DFT results

Mo0.5W0.5Te2 on GaTe was studied in r²SCAN+rVV10, where its binding energy equals 14.1 meV/Å², its spacing equals 3.90 Å and its interface dipole equals 0.0251 eV.
Within r2SCAN meta-GGA, PtMo3N (Pm-3m, cubic) is found to have a states at the Fermi level of 0.73 per eV per atom.
Within GGA-PBEsol, Au3AgY2Mg2 (I4mm, tetragonal) is found to have a calculated band gap of 0.00 eV.
Within r²SCAN + SOC, electrons in the conduction band of NbBiBaO6 (P-31c, trigonal) is found to have a highest power factor over relaxation time (300 K) of 9.0 ×10¹⁰ W/(m K² s), a highest power factor over relaxation time (600 K) of 18 ×10¹⁰ W/(m K² s) and a highest power factor over relaxation time (900 K) of 25 ×10¹⁰ W/(m K² s).
Ca2Au4InGa3 (P-4m2) was studied in r2SCAN meta-GGA, where its states at Fermi level with spin-orbit coupling equals 0.40 per eV per atom.
Within r²SCAN+rVV10, AgIn5Se4S4 (P-42m) (at 600 K) is found to have a median speed (heat carriers along the best direction) of 1.1 km/s and a median lifetime (heat carriers along the best direction) of 3.8 ps.
ordered MgS0.5Te0.5 (Cm, monoclinic) was studied in GGA-PBEsol (remark: doubtful: it relaxed to a cell whose proportions differ from the given one's by over 8%), where its volume equals 27.5 Å³ per atom.
Within PET-OMAD-S (machine-learned potential), InCdSbS (R3m, rhombohedral) is found to have a bulk modulus of 46 GPa.
CaTiF6 (calcium fluorotitanate) (Fm-3m, cubic) was studied in HSE06 hybrid DFT, where its calculated band gap equals 7.07 eV.
Within r2SCAN meta-GGA, Pd3RhTi8 (P4/mmm, tetragonal) is found to have a resistivity times mean free path along worst axis of 29.3 ×10⁻¹⁶ Ω m².
The Mössbauer hyperfine parameters of 121Sb in Ca2Ba3Sb4 (C2/m, monoclinic) was studied in r²SCAN+rVV10, where its mean isomer shift against InSb equals 0.96 mm/s.
Within r2SCAN meta-GGA, RbMgPO4 (Pnma) is found to have a gap slope with pressure of 112 meV/GPa, a calculated gap slope with log volume of -4.00 eV, a calculated least direct gap slope with log volume of -4.00 eV and a hydrostatic bulk modulus of 35.8 GPa.
La2Ga3Si (Pmm2) was studied in r2SCAN meta-GGA, where its resistivity times mean free path along worst axis equals 27.5 ×10⁻¹⁶ Ω m².
Nb3Ge2 (P4/mbm, tetragonal) was studied in r2SCAN meta-GGA, where its absorption of a small sphere in water (400 to 700 nm) equals 14 μm²/μm³ and its absorption of a small sphere in water (700 to 1350 nm) equals 4.7 μm²/μm³.
Within r²SCAN+rVV10, ordered BaTe0.25Se0.75 (I4/mmm, tetragonal) is found to have a gap slope with pressure of -48.9 meV/GPa, a calculated gap slope with log volume of 1.86 eV, a calculated least direct gap slope with log volume of 1.86 eV and a hydrostatic bulk modulus of 38.0 GPa.
Within GGA-PBEsol, Mo5W2Ta (I4/mmm, tetragonal) is found to have an elastic constant C33 of 488.4 GPa, an elastic constant C44 of 107.3 GPa, a Poisson's ratio (Hill average) of 0.304, a longitudinal speed of sound in a polycrystal of 5.753 km/s, a transverse speed of sound in a polycrystal of 3.054 km/s and an elastic Debye temperature of 406.1 K.
Ag2CrO4 (Fd-3m) was studied in r2SCAN meta-GGA, where its mean phonon frequency (Ag) equals 83 cm-1, its mean phonon frequency (Cr) equals 425 cm-1 and its mean phonon frequency (O) equals 394 cm-1.
KH2PO3Se (Cm) (+1.2% shear strain between [100] and [010]) was studied in r2SCAN meta-GGA, where its calculated band gap equals 4.57 eV.
YScTe2 (P-3m1) was studied in r²SCAN+rVV10, where its wavelength (dip in reflectance) equals 530 nm and its reflectance (dip in reflectance) equals 20 %.
Zn3Ni12Mo (P4/mmm, tetragonal) was studied in r2SCAN meta-GGA, where its nearest neighbours (Ni–Zn) equals 2.48 Å, its nearest neighbours (Ni–Ni) equals 2.50 Å and its nearest neighbours (Mo–Ni) equals 2.51 Å.
Within r2SCAN meta-GGA, ScHfInAl (P4mm) is found to have a states at the Fermi level per eV per atom of its element (Sc 3d) of 1.04, a states at the Fermi level per eV per atom of its element (Hf 5d) of 0.98, a states at the Fermi level per eV per atom of its element (In 5s) of 0.013, a states at the Fermi level per eV per atom of its element (In 5p) of 0.25 and a states at the Fermi level per eV per atom of its element (Al 3p) of 0.20.
Pd4YGe12 (Im-3, cubic) was studied in r2SCAN meta-GGA, where its states at the Fermi level per eV per atom of its element (Y 4d) equals 0.48, its states at the Fermi level per eV per atom of its element (Pd 4d) equals 0.12, its states at the Fermi level per eV per atom of its element (Ge 4s) equals 0.047 and its states at the Fermi level per eV per atom of its element (Ge 4p) equals 0.59.
Within r²SCAN+rVV10 with HSE06 band edges, the body-centered cubic K(111)/cubic CdF2(111) interface (remark: this method failed a lab check: a barrier's change between two metals on one substrate) is found to have an electron barrier of -0.0821 eV and a hole barrier of 5.31 eV.
Within r²SCAN+rVV10, SnMg2SiP4(100) (I-4, tetragonal) (8.7 Å film) is found to have a calculated smallest direct gap of 1.334 eV.
Within r²SCAN with HSE06 band edges, a substitutional Al impurity at the Be site (Al_Be) in Be3ZnTe4 (P-43m, cubic) (in the growth that favours it most) is found to have a formation energy with Fermi level in mid gap of 0.61 eV.
Within r2SCAN meta-GGA, Bi2Ag9Ca (R-3m, rhombohedral) is found to have a plasma frequency of 3.91 eV, a rms Fermi velocity of 6.10 ×10⁵ m/s, a resistivity times mean free path of 20.7 ×10⁻¹⁶ Ω m², a lowest plasma frequency of 3.89 eV, a highest plasma frequency of 3.94 eV and a resistivity times mean free path along best axis of 20.6 ×10⁻¹⁶ Ω m².
Within r²SCAN+rVV10, C2/m TaSb2(001) on Pm-3m Ti3InN(110) is found to have a work of separation of 3.60 J/m², a shortest distance across of 2.50 Å and a contact potential of 0.283 eV.
Hg2SeTe (P-4m2) (P-4m2 order with 67% unlike pairs) was studied in r2SCAN meta-GGA, where its volume equals 32.6 Å³ per atom.
Within r2SCAN meta-GGA, In2Ga3P3As2 (R3m) (+1.5% biaxial strain in the (11-20) plane, other dimensions held) is found to have a lowest optical phonon at the zone centre (negative if imaginary) of 40.59 cm⁻¹.
Within r2SCAN meta-GGA, Pd4CaGe2 (P42/mnm, tetragonal) is found to have a width of hyperbolic range of 0.00 eV and a mean interband ε2 from 800 to 2500 nm of 38.
RuMn2Sc3Ge3 (Amm2, orthorhombic) was studied in r2SCAN meta-GGA, where its electrons per atom (filled shells, Ge 4s) equals 1.4, its band centre from the Fermi level (filled shells, Ge 4s) equals -9.28 eV, its electrons per atom (filled shells, Ge 4p) equals 3.4 and its band centre from the Fermi level (filled shells, Ge 4p) equals -3.09 eV.
Within r²SCAN+U, Ba2CoAs2O8 (P-1, triclinic) is found to have a mean Bader charge (Ba) of 1.68 e, a mean Bader charge (Co) of 1.39 e, a mean Bader charge (As) of 2.77 e and a mean Bader charge (O) of -1.29 e.